Simulation summary

compound & symmetry & theory & result \\
\hline
ZrNiSn half-Heusler & - & SevenNet-0 (machine-learned potential) & cell volume V 233.9 Å³; number of atoms in the cell 12; volume per atom 19.49 Å³ \\
YSiGeTaO$_8$ & I$\bar{4}$m2 & DFT-LDA & cell volume V 268.5 Å³; number of formula units Z 2 \\